First-principles data

r²SCAN gives Ba2MgSi2O7 [P-421m] an isochoric specific heat at 298 K of 0.455 J/(g K).
HSE06 with spin–orbit coupling predicts that the InxAl1−xAs (x = 0.4375)/AlP1−xSbx (x = 0.5625) heterojunction grown on AlAs0.5625Sb0.4375(001) has a hole barrier from the first layer into the second of -0.253 eV, a computed first layer's gap of 1.529 eV and a computed second layer's gap of 1.369 eV.
r²SCAN predicts that VTi3C3 [No. 63] has a plasma frequency of 2.45 eV, a rms Fermi velocity of 3.13 ×10⁵ m/s, a resistivity times mean free path of 27.6 ×10⁻¹⁶ Ω m², a lowest plasma frequency of 2.03 eV, a highest plasma frequency of 2.80 eV and a resistivity times mean free path along best axis of 20.8 ×10⁻¹⁶ Ω m².
r²SCAN predicts that Fe2TaY [No. 123] has a mean interband ε2 from 800 to 2500 nm of 32.
r²SCAN gives the (110) facet of Sr2O2F2 [No. 12] (top layer SrF, then O, from the bulk band edges) a surface electron affinity of 2.0 eV.
PBEsol gives Ag2ZnSiS4 [Pmn21] (-1% biaxial strain in the (001) plane) a static dielectric constant of 9.
PET-OMat-S (machine-learned potential) gives Sc3Ni2Zn [P4/mmm] (+2.4% biaxial strain in the (100) plane) a lowest optical phonon at the zone centre (negative if imaginary) of 86.88 cm⁻¹.
r²SCAN predicts that Ga3IrZr3 [No. 63] has a colour CIELAB (L*) of 76, a colour CIELAB (a*) of 0.00, a colour CIELAB (b*) of 7 and a colour CIELAB (C*) of 7.
r²SCAN gives RbK3(O2)4 [I4/mmm] a magnetic moment of 0.0 μB/atom.
r²SCAN shifted to the HSE06 gap gives PdLi2P2O7 [No. 74] a refractive index at long wavelengths of 1.69, an electronic permittivity of 2.87, a refractive index at 589 nm of 1.72, a birefringence at long wavelengths of 0.075, a birefringence at 589 nm of 0.086 and a Abbe number of 36.
r²SCAN with spin–orbit coupling predicts that diyttrium triselenide (Y2Se3) [No. 70] has a undoped Seebeck coefficient (900 K) of -353 μV/K.
r²SCAN+rVV10 gives the orthorhombic RbO(011)/cubic Si(100) interface, coincidence cell 3 a work of separation of 0.442 J/m², a shortest distance across of 3.46 Å and an interface dipole of -3.01 eV.
HSE06 predicts that CuAg2PSe4 [No. 82] has a computed band gap of 1.3 eV.
PBEsol+DMFT predicts that Pt3Ru2 [No. 166] (biaxial ε∥ = +0.8%, (0001) plane) has a largest lasting moment of a d shell in the paramagnet of 0.132 μB, a largest instantaneous moment of a d shell of 1.612 μB and a mass enhancement of the quasiparticles of 1.088.
PBEsol predicts that MnNaRb2H6 [No. 164] has a bulk modulus of 13 GPa.
r²SCAN gives Ni5ScAs [No. 123] a field gradient Vzz (Sc) of 0.24 ×10²¹ V/m², a field gradient's asymmetry (Sc) of 0.00, a quadrupole coupling size (Sc) of 1.27 MHz, a highest NQR line (Sc) of 0.273 MHz, a field gradient Vzz (As) of 5.69 ×10²¹ V/m² and a field gradient's asymmetry (As) of 0.00.
r²SCAN+rVV10 predicts that Sn3AsTe2 [I4/mmm] has a states at the Fermi level per eV per atom of its element (Sn 5s) of 0.21, a states at the Fermi level per eV per atom of its element (Sn 5p) of 0.23, a states at the Fermi level per eV per atom of its element (As 4s) of 0.032, a states at the Fermi level per eV per atom of its element (As 4p) of 0.71, a states at the Fermi level per eV per atom of its element (Te 5s) of 0.023 and a states at the Fermi level per eV per atom of its element (Te 5p) of 0.40.
r²SCAN+U predicts that sodium iron trifluoride (NaFeF3) [No. 63] has a rms displacement along one axis at 298 K (Na) of 0.129 Å, a rms displacement along one axis at 298 K (Fe) of 0.091 Å and a rms displacement along one axis at 298 K (F) of 0.112 Å.
PBEsol predicts that MgSnPbSe3 [No. 107] has a volume of 26 Å³/atom.
r²SCAN shifted to the HSE06 gap predicts that CoSr2PN [No. 11] has a computed onset above band gap of 0.08 eV, an onset of direct absorption at 10 per μm of 2.24 eV and an efficiency of an ideal solar cell 0.5 μm thick by direct absorption of 20.3 %.
AM05 predicts that PdMg2 [No. 164] has a formation energy of -0.5 eV/atom.
r²SCAN predicts that a random alloy of YNb0.75Ta0.25O4 [C2/c] has a mean nearest neighbour distances (Nb–O) of 1.89 Å and a mean nearest neighbour distances (Ta–O) of 1.90 Å.
r²SCAN predicts that CuRh6Cr5 [No. 71] has a states at the Fermi level of 0.85 per eV per atom.
r²SCAN+rVV10 gives tetragonal bismuth(III) oxychloride a magnetic moment of 0.0 μB/atom.
r²SCAN gives Pt6PdFe [No. 123] a shear modulus of 83.0 GPa, a Young's modulus of 224 GPa, a Poisson ratio of 0.35, a density of 18.6 g/cm³, a hydrostatic bulk modulus of 247 GPa and a universal anisotropy index of 0.44.
LDA gives YCo2Si2 [I4/mmm] a density of states within about 0.4 eV of the Fermi level of 0.623 states/eV per atom.
r²SCAN+rVV10 gives Ru(0001) on YVO4(100) (zircon structure) (remark: this method failed a lab check: a work of adhesion's change between two substrates) a work of separation of 1.10 J/m², a work of adhesion (at most twice the metal's surface energy) of 1.10 J/m² and a contact angle of 131 degrees.
r²SCAN+U gives BiMnO5P [No. 14] a highest phonon frequency of 1108 cm-1, a highest longitudinal phonon frequency at gamma of 1103 cm-1, a mean phonon frequency of 406 cm-1, a Debye temperature of the mean phonon frequency of 779 K, a widest phonon gap of 341 cm-1 and a zero point energy of 75.5 meV/atom.
OFR2 gives D023 InPd3 (biaxial ε∥ = +1%, (100) plane) an energy relative to the unstrained cell of 1.308 meV/atom and a mean in-plane stress, positive in tension of 1.782 GPa.
r²SCAN gives TiP-type HfP [P63/mmc] a resistivity at 300 K (a) of 24 μΩ cm and a resistivity at 300 K (c) of 42 μΩ cm.
r²SCAN+rVV10 predicts that CeSe2Br2 [No. 12] has an effective density of valence states at 300 K of 6.8e+20 per cm³ and a distance to the next valence band of 0.31 eV.
r²SCAN predicts that GaAu8Mn2 [No. 12] has a mean Bader basin volume (Mn) of 11.1 Å³, a mean Bader basin volume (Au) of 18.9 Å³ and a mean Bader basin volume (Ga) of 13.0 Å³.